Simulation summary

SrPd(SeO3)2 (C2/c) by r2SCAN => isochoric heat capacity (50 K) 49 J/(mol K), isochoric heat capacity (100 K) 101 J/(mol K), isochoric heat capacity (200 K) 160 J/(mol K), isochoric heat capacity (298 K) 193 J/(mol K), isochoric heat capacity (600 K) 231 J/(mol K), isochoric heat capacity (1000 K) 242 J/(mol K)
Hg2SnSiAs4 (I-4) by r2SCAN+rVV10 => isochoric heat capacity (50 K) 77.6 J/(mol K), isochoric heat capacity (100 K) 131.2 J/(mol K), isochoric heat capacity (200 K) 173.6 J/(mol K), isochoric heat capacity (298 K) 186.4 J/(mol K), isochoric heat capacity (600 K) 196.0 J/(mol K), isochoric heat capacity (1000 K) 198.4 J/(mol K)
Ni2Si(P2O7)2 (C2/c) by r2SCAN+U => isochoric heat capacity (50 K) 42 J/(mol K), isochoric heat capacity (100 K) 126 J/(mol K), isochoric heat capacity (200 K) 248 J/(mol K), isochoric heat capacity (298 K) 326 J/(mol K), isochoric heat capacity (600 K) 441 J/(mol K), isochoric heat capacity (1000 K) 489 J/(mol K)
Rb2SeCl6 (Fm-3m) by r2SCAN+rVV10 => isochoric heat capacity (50 K) 99.0 J/(mol K), isochoric heat capacity (100 K) 162.0 J/(mol K), isochoric heat capacity (200 K) 203.4 J/(mol K), isochoric heat capacity (298 K) 214.2 J/(mol K), isochoric heat capacity (600 K) 222.3 J/(mol K), isochoric heat capacity (1000 K) 223.2 J/(mol K)
CaFe2O4-type MgAl2O4 by r2SCAN => isochoric heat capacity (50 K) 4.2 J/(mol K), isochoric heat capacity (100 K) 25.9 J/(mol K), isochoric heat capacity (200 K) 81.2 J/(mol K), isochoric heat capacity (298 K) 116.9 J/(mol K), isochoric heat capacity (600 K) 156.1 J/(mol K), isochoric heat capacity (1000 K) 167.3 J/(mol K) [expt.: MgAl2O4 (spinel, Fd-3m): heat capacity 116 J/(mol K) (288 to 320 K, mean over range)]
C15 ZrFe2 by r2SCAN => isochoric heat capacity (50 K) 12.3 J/(mol K), isochoric heat capacity (100 K) 40.8 J/(mol K), isochoric heat capacity (200 K) 63.3 J/(mol K), isochoric heat capacity (298 K) 69.3 J/(mol K), isochoric heat capacity (600 K) 73.5 J/(mol K), isochoric heat capacity (1000 K) 74.4 J/(mol K)
Tl3PS4 (Pnma) by r2SCAN+rVV10 => isochoric heat capacity (50 K) 92.0 J/(mol K), isochoric heat capacity (100 K) 132.0 J/(mol K), isochoric heat capacity (200 K) 167.2 J/(mol K), isochoric heat capacity (298 K) 181.6 J/(mol K), isochoric heat capacity (600 K) 194.4 J/(mol K), isochoric heat capacity (1000 K) 197.6 J/(mol K)
MgNiGeO4 (Imma) by r2SCAN+U => isochoric heat capacity (50 K) 8.4 J/(mol K), isochoric heat capacity (100 K) 37.8 J/(mol K), isochoric heat capacity (200 K) 94.5 J/(mol K), isochoric heat capacity (298 K) 126.0 J/(mol K), isochoric heat capacity (600 K) 159.6 J/(mol K), isochoric heat capacity (1000 K) 168.7 J/(mol K)
Cs2ZnBr4 (Pnma) by r2SCAN+rVV10 => isochoric heat capacity (50 K) 113.4 J/(mol K), isochoric heat capacity (100 K) 148.4 J/(mol K), isochoric heat capacity (200 K) 166.6 J/(mol K), isochoric heat capacity (298 K) 170.8 J/(mol K), isochoric heat capacity (600 K) 173.6 J/(mol K), isochoric heat capacity (1000 K) 174.3 J/(mol K)
Cs2SiS3 (C2/m) by r2SCAN+rVV10 => isochoric heat capacity (50 K) 62.4 J/(mol K), isochoric heat capacity (100 K) 93.6 J/(mol K), isochoric heat capacity (200 K) 121.8 J/(mol K), isochoric heat capacity (298 K) 134.4 J/(mol K), isochoric heat capacity (600 K) 145.2 J/(mol K), isochoric heat capacity (1000 K) 148.2 J/(mol K)
AgGaGeO4 (I-4) by r2SCAN => isochoric heat capacity (50 K) 35.7 J/(mol K), isochoric heat capacity (100 K) 68.6 J/(mol K), isochoric heat capacity (200 K) 109.2 J/(mol K), isochoric heat capacity (298 K) 132.3 J/(mol K), isochoric heat capacity (600 K) 160.3 J/(mol K), isochoric heat capacity (1000 K) 168.7 J/(mol K)
ScFeGe (P-62m) by r2SCAN => isochoric heat capacity (50 K) 14.7 J/(mol K), isochoric heat capacity (100 K) 42.3 J/(mol K), isochoric heat capacity (200 K) 63.9 J/(mol K), isochoric heat capacity (298 K) 69.6 J/(mol K), isochoric heat capacity (600 K) 73.5 J/(mol K), isochoric heat capacity (1000 K) 74.4 J/(mol K)